Sc$_{4}$PtCu$_{2}$Al [R$\bar{3}$m], neutral vacancy on the aluminum sublattice, μ_Al at the Al-rich limit / DFT-r2SCAN / formation energy of the unrelaxed defect 2.29 eV / change in total magnetic moment 0.0 μB
bismuthinite (Bi$_{2}$S$_{3}$) [Pnma], neutral vacancy on the bismuth sublattice, Wyckoff position 4c at (0.01, 0.25, 0.17), Bi-rich limit / r²SCAN+rVV10 / formation energy of the unrelaxed defect 4.92 eV / change in total magnetic moment 1 μB
Ca6Al7O16 [I-43d], neutral O vacancy, site 16c at 0.07 0.07 0.07, O-rich / DFT-r2SCAN / formation energy of the unrelaxed defect 6.57 eV
stannite Cu$_{2}$CdGeSe$_{4}$ [I$\bar{4}$2m], neutral vacancy on the selenium sublattice, μ_Se at the Se-rich limit / DFT-r2SCAN / formation energy of the unrelaxed defect 3.09 eV / change in total magnetic moment 0.0 μB
ordered Sn$_{0.5}$Ge$_{0.5}$Te [R3m], neutral vacancy on the tin sublattice, μ_Sn at the Sn-rich limit / r²SCAN+rVV10 / formation energy of the unrelaxed defect 0.32 eV / change in total magnetic moment 0.0 μB
Mg$_{3}$ZnGa [C2/m], neutral vacancy on the gallium sublattice, μ_Ga at the Ga-rich limit / DFT-r2SCAN / formation energy of the unrelaxed defect 0.82 eV
Egyptian blue (CaCuSi$_{4}$O$_{10}$), neutral vacancy on the oxygen sublattice, 16g position, fractional coordinates 0.01, 0.15, 0.08, O-rich chemical potential / DFT-r2SCAN / formation energy of the unrelaxed defect 5.69 eV / change in total magnetic moment 0.0 μB
C14 Laves phase NbFe2 [P63/mmc], neutral Fe vacancy, site 2a at 0 0 0, Fe-rich / DFT-r2SCAN / formation energy of the unrelaxed defect 2.51 eV / change in total magnetic moment -3.1 μB
GeTe [R$\bar{3}$m], neutral vacancy on the tellurium sublattice, μ_Te at the Te-rich limit / r²SCAN+rVV10 / formation energy of the unrelaxed defect 2.31 eV
Zr9Mo4Ni [P63/mmc], neutral Ni vacancy, Ni-rich / DFT-r2SCAN / formation energy of the unrelaxed defect 1.69 eV / change in total magnetic moment 0.0 μB
pyrochlore La$_{2}$Sn$_{2}$O$_{7}$, neutral vacancy on the lanthanum sublattice, μ_La at the La-rich limit / DFT-r2SCAN / formation energy of the unrelaxed defect 15.72 eV / change in total magnetic moment 1 μB
Cr$_{3}$B$_{4}$ [Immm], neutral vacancy on the boron sublattice, Wyckoff 4i, x = 0, y = 0, z = 0.43, boron-rich growth / DFT-r2SCAN / formation energy of the unrelaxed defect 1.71 eV / change in total magnetic moment 0.4 μB
Co$_{2}$MnSi [P4/mmm], neutral vacancy on the cobalt sublattice, μ_Co at the Co-rich limit / DFT-r2SCAN / formation energy of the unrelaxed defect 2.21 eV / change in total magnetic moment -3 μB
SrNiGe [Pnma], neutral vacancy on the strontium sublattice, μ_Sr at the Sr-rich limit / DFT-r2SCAN / formation energy of the unrelaxed defect 3.03 eV / change in total magnetic moment 0.0 μB
LaCr$_{2}$Al$_{20}$ [Fd$\bar{3}$m], neutral vacancy on the chromium sublattice, μ_Cr at the Cr-rich limit / DFT-r2SCAN / formation energy of the unrelaxed defect 1.45 eV / change in total magnetic moment -3.1 μB
SrCaSi [Pnma], neutral vacancy on the strontium sublattice, μ_Sr at the Sr-rich limit / DFT-r2SCAN / formation energy of the unrelaxed defect 3.57 eV
gamma-TeO$_{2}$, neutral vacancy on the oxygen sublattice, 4a site (0.17, 0.25, 0.22), O-rich conditions / DFT-r2SCAN / formation energy of the unrelaxed defect 2.95 eV / change in total magnetic moment 0.0 μB
Sc2Se2S [C2/m], neutral Se vacancy, Se-rich / DFT-r2SCAN / formation energy of the unrelaxed defect 4.13 eV / change in total magnetic moment 0.0 μB
CsHIF7 [P-1], neutral F vacancy, site 2i at 0.47 0.31 0.66, F-rich / DFT-r2SCAN / formation energy of the unrelaxed defect 3.59 eV / change in total magnetic moment 1 μB
Au$_{2}$HfAl [Fm$\bar{3}$m], neutral vacancy on the gold sublattice, μ_Au at the Au-rich limit / DFT-r2SCAN / formation energy of the unrelaxed defect 1.26 eV
Ba7SrTi8O24 [I4mm], neutral Ba vacancy, site 2a at 0 0 0.25, Ba-rich / DFT-r2SCAN / formation energy of the unrelaxed defect 10.29 eV / change in total magnetic moment 1.9 μB
Ni$_{13}$In$_{9}$ [C2/m], neutral vacancy on the indium sublattice, 2b position, fractional coordinates (0, 0.5, 0), indium-rich conditions / DFT-r2SCAN (remark: ends as Ni on In's site beside a vacancy of Ni) / formation energy of the unrelaxed defect 2.45 eV / change in total magnetic moment 0.0 μB
LaPt$_{2}$Si$_{2}$ [P4/nmm], neutral vacancy on the lanthanum sublattice, μ_La at the La-rich limit / DFT-r2SCAN / formation energy of the unrelaxed defect 4.94 eV / change in total magnetic moment 0.0 μB
Cs3BP2 [C2/c], neutral Cs vacancy, site 4e at 0 0.16 0.25, Cs-rich / r²SCAN+rVV10 / formation energy of the unrelaxed defect 2.72 eV / change in total magnetic moment 0.9 μB
rhombohedral B$_{4}$C, neutral vacancy on the boron sublattice, 18h site at (0.17, 0.83, 0.14), B-rich conditions / DFT-r2SCAN / formation energy of the unrelaxed defect 5.43 eV / change in total magnetic moment 1 μB
Ba3CrO6 [Cmc21], neutral O vacancy, site 8b at 0.16 0.0 0.26, O-rich / DFT-r2SCAN / formation energy of the unrelaxed defect 4.03 eV / change in total magnetic moment 2 μB
Y2WO6 [P212121], neutral Y vacancy, site 4a at 0.09 0.1 0.83, Y-rich / DFT-r2SCAN / formation energy of the unrelaxed defect 16.00 eV / change in total magnetic moment 1 μB
BaNd$_{2}$O$_{4}$ [Pnma], neutral vacancy on the neodymium sublattice, Wyckoff position 4c at (0.08, 0.25, 0.39), Nd-rich limit / DFT-r2SCAN / formation energy of the unrelaxed defect 14.15 eV / change in total magnetic moment excluding 4f moments 1 μB
Ba3CaIr2O9 [C2/c], neutral Ba vacancy, site 4e at 0 -0.0 0.25, Ba-rich / DFT-r2SCAN / formation energy of the unrelaxed defect 7.82 eV / change in total magnetic moment 0.1 μB
CeMgNi$_{4}$ [F$\bar{4}$3m], neutral vacancy on the nickel sublattice, μ_Ni at the Ni-rich limit / DFT-r2SCAN / formation energy of the unrelaxed defect 1.89 eV / change in total magnetic moment 0.0 μB
alpha-Cu$_{3}$(AsO$_{4}$)$_{2}$ [P2$_{1}$/c], neutral vacancy on the arsenic sublattice, μ_As at the As-rich limit / DFT-r2SCAN / formation energy of the unrelaxed defect 11.17 eV / change in total magnetic moment 1 μB
LiCuVO4 [Imma], neutral O vacancy, site 8h at 0 0.01 0.73, O-rich / DFT-r2SCAN / formation energy of the unrelaxed defect 4.70 eV